DFT results

Sr2PbTiO6 (I4/m, no. 87) was studied in r²SCAN, where its unit cell volume equals 265.0 Å³ and its number of formula units Z equals 2.